Computed values

* MgPtGe [Pnma, #62]: DFT-r2SCAN imaginary part of the interband dielectric function at 3 eV 11, imaginary part of the interband dielectric function at 5 eV 6.4
* Sc3PtGa2Al3 [P-62m]: DFT-r2SCAN imaginary part of the interband dielectric function at 3 eV 15, imaginary part of the interband dielectric function at 5 eV 10
* Lu<sub>2</sub>RuRh [Fm-3m, #225]: DFT-r2SCAN imaginary part of the interband dielectric function at 0.5 eV 28, imaginary part of the interband dielectric function at 0.75 eV 37, imaginary part of the interband dielectric function at 1 eV 15, imaginary part of the interband dielectric function at 1.25 eV 17, imaginary part of the interband dielectric function at 1.5 eV 16, imaginary part of the interband dielectric function at 2 eV 8.6
* Y<sub>4</sub>Pd<sub>3</sub> [R-3m, #166]: DFT-r2SCAN imaginary part of the interband dielectric function at 3 eV 5.4, imaginary part of the interband dielectric function at 5 eV 7.5
* Ir [R-3m, #166]: DFT-r2SCAN imaginary part of the interband dielectric function at 3 eV 22, imaginary part of the interband dielectric function at 5 eV 7.6
* SrSc(BO3)2 [R-3]: DFT-r2SCAN imaginary part of the interband dielectric function at 3 eV 0.01, imaginary part of the interband dielectric function at 5 eV 0.32
* Ba<sub>2</sub>MgAu<sub>4</sub>Al<sub>3</sub> [P-4m2, #115]: DFT-r2SCAN imaginary part of the interband dielectric function at 3 eV 6.3, imaginary part of the interband dielectric function at 5 eV 6.4
* La<sub>3</sub>TeO<sub>7</sub> [Cmcm, #63]: DFT-r2SCAN imaginary part of the interband dielectric function at 0.5 eV 0.02, imaginary part of the interband dielectric function at 0.75 eV 0.02, imaginary part of the interband dielectric function at 1 eV 0.02, imaginary part of the interband dielectric function at 1.25 eV 0.01, imaginary part of the interband dielectric function at 1.5 eV 0.01, imaginary part of the interband dielectric function at 2 eV 0.00
* Sc<sub>2</sub>MgAg<sub>3</sub> [P-3m1, #164]: DFT-r2SCAN imaginary part of the interband dielectric function at 3 eV 7.8, imaginary part of the interband dielectric function at 5 eV 6.9
* WMo<sub>2</sub> [P-1, #2]: DFT-r2SCAN imaginary part of the interband dielectric function at 0.5 eV 21, imaginary part of the interband dielectric function at 0.75 eV 23, imaginary part of the interband dielectric function at 1 eV 21, imaginary part of the interband dielectric function at 1.25 eV 19, imaginary part of the interband dielectric function at 1.5 eV 20, imaginary part of the interband dielectric function at 2 eV 30
* LaSiAs<sub>3</sub> [Pbca, #61]: DFT-r2SCAN imaginary part of the interband dielectric function at 0.5 eV 14, imaginary part of the interband dielectric function at 0.75 eV 9.3, imaginary part of the interband dielectric function at 1 eV 8.6, imaginary part of the interband dielectric function at 1.25 eV 5.0, imaginary part of the interband dielectric function at 1.5 eV 4.6, imaginary part of the interband dielectric function at 2 eV 3.6
* Ba2RhPdIn4 [Amm2]: DFT-r2SCAN imaginary part of the interband dielectric function at 3 eV 11, imaginary part of the interband dielectric function at 5 eV 4.4
* Mg<sub>3</sub>NiAu<sub>4</sub> [P4/mmm, #123]: DFT-r2SCAN imaginary part of the interband dielectric function at 3 eV 5.5, imaginary part of the interband dielectric function at 5 eV 3.3
* La<sub>2</sub>BiSb<sub>4</sub> [P-4m2, #115]: r²SCAN+rVV10 imaginary part of the interband dielectric function at 0.5 eV 72, imaginary part of the interband dielectric function at 0.75 eV 46, imaginary part of the interband dielectric function at 1 eV 23, imaginary part of the interband dielectric function at 1.25 eV 17, imaginary part of the interband dielectric function at 1.5 eV 13, imaginary part of the interband dielectric function at 2 eV 16
* Mg<sub>2</sub>IrIn [P4/mmm, #123]: DFT-r2SCAN imaginary part of the interband dielectric function at 0.5 eV 39, imaginary part of the interband dielectric function at 0.75 eV 55, imaginary part of the interband dielectric function at 1 eV 43, imaginary part of the interband dielectric function at 1.25 eV 28, imaginary part of the interband dielectric function at 1.5 eV 24, imaginary part of the interband dielectric function at 2 eV 19
* ordered In<sub>0.6</sub>Ga<sub>0.4</sub> [C2/c, #15]: DFT-r2SCAN imaginary part of the interband dielectric function at 3 eV 8.7, imaginary part of the interband dielectric function at 5 eV 1.9
* Nb<sub>3</sub>AlC<sub>2</sub> [P6<sub>3</sub>/mmc, #194]: DFT-r2SCAN imaginary part of the interband dielectric function at 3 eV 18, imaginary part of the interband dielectric function at 5 eV 10
* V<sub>6</sub>CoAl [Pm-3, #200]: DFT-r2SCAN imaginary part of the interband dielectric function at 3 eV 16, imaginary part of the interband dielectric function at 5 eV 9.4
* Ta<sub>2</sub>Nb<sub>3</sub>C<sub>4</sub> [C2/m, #12]: DFT-r2SCAN imaginary part of the interband dielectric function at 3 eV 16, imaginary part of the interband dielectric function at 5 eV 11
* Sr2Ni3P3 [Immm]: DFT-r2SCAN imaginary part of the interband dielectric function at 3 eV 7.0, imaginary part of the interband dielectric function at 5 eV 7.2
* CaPd<sub>4</sub>Al<sub>6</sub> [P-6m2, #187]: DFT-r2SCAN imaginary part of the interband dielectric function at 0.5 eV 97, imaginary part of the interband dielectric function at 0.75 eV 77, imaginary part of the interband dielectric function at 1 eV 53, imaginary part of the interband dielectric function at 1.25 eV 35, imaginary part of the interband dielectric function at 1.5 eV 19, imaginary part of the interband dielectric function at 2 eV 11
* LaAg3Au [I4mm]: DFT-r2SCAN imaginary part of the interband dielectric function at 0.5 eV 96, imaginary part of the interband dielectric function at 0.75 eV 67, imaginary part of the interband dielectric function at 1 eV 38, imaginary part of the interband dielectric function at 1.25 eV 20, imaginary part of the interband dielectric function at 1.5 eV 12, imaginary part of the interband dielectric function at 2 eV 11
* ZnAl8 [I4/mmm]: DFT-r2SCAN imaginary part of the interband dielectric function at 3 eV 7.8, imaginary part of the interband dielectric function at 5 eV 1.4
* Ca<sub>2</sub>Au<sub>6</sub>Ge [Fm-3m, #225]: DFT-r2SCAN imaginary part of the interband dielectric function at 3 eV 4.0, imaginary part of the interband dielectric function at 5 eV 4.5
* MgPd<sub>6</sub>In<sub>8</sub> [R-3, #148]: DFT-r2SCAN imaginary part of the interband dielectric function at 0.5 eV 43, imaginary part of the interband dielectric function at 0.75 eV 22, imaginary part of the interband dielectric function at 1 eV 18, imaginary part of the interband dielectric function at 1.25 eV 13, imaginary part of the interband dielectric function at 1.5 eV 14, imaginary part of the interband dielectric function at 2 eV 19
* V<sub>2</sub>CrMn<sub>3</sub> [P4/mmm, #123]: DFT-r2SCAN imaginary part of the interband dielectric function at 3 eV 20, imaginary part of the interband dielectric function at 5 eV 10
* Pd5Ga3 [Cmmm]: DFT-r2SCAN imaginary part of the interband dielectric function at 3 eV 10, imaginary part of the interband dielectric function at 5 eV 7.2
* Sr<sub>2</sub>MgAg<sub>4</sub>Ge<sub>3</sub> [P-4m2, #115]: DFT-r2SCAN imaginary part of the interband dielectric function at 0.5 eV 75, imaginary part of the interband dielectric function at 0.75 eV 38, imaginary part of the interband dielectric function at 1 eV 23, imaginary part of the interband dielectric function at 1.25 eV 19, imaginary part of the interband dielectric function at 1.5 eV 15, imaginary part of the interband dielectric function at 2 eV 11
* Mn<sub>3</sub>FeN [Pm-3m, #221]: DFT-r2SCAN imaginary part of the interband dielectric function at 0.5 eV 46, imaginary part of the interband dielectric function at 0.75 eV 42, imaginary part of the interband dielectric function at 1 eV 33, imaginary part of the interband dielectric function at 1.25 eV 30, imaginary part of the interband dielectric function at 1.5 eV 22, imaginary part of the interband dielectric function at 2 eV 18
* ScPd<sub>2</sub>Ag [P4/mmm, #123]: DFT-r2SCAN imaginary part of the interband dielectric function at 0.5 eV 3.6, imaginary part of the interband dielectric function at 0.75 eV 18, imaginary part of the interband dielectric function at 1 eV 28, imaginary part of the interband dielectric function at 1.25 eV 37, imaginary part of the interband dielectric function at 1.5 eV 37, imaginary part of the interband dielectric function at 2 eV 32
* Ag<sub>2</sub>Sb [C2/m, #12]: DFT-r2SCAN imaginary part of the interband dielectric function at 0.5 eV 73, imaginary part of the interband dielectric function at 0.75 eV 42, imaginary part of the interband dielectric function at 1 eV 23, imaginary part of the interband dielectric function at 1.25 eV 19, imaginary part of the interband dielectric function at 1.5 eV 23, imaginary part of the interband dielectric function at 2 eV 18
* Ni<sub>8</sub>GaGe<sub>2</sub> [C2/m, #12]: DFT-r2SCAN imaginary part of the interband dielectric function at 3 eV 9.1, imaginary part of the interband dielectric function at 5 eV 9.1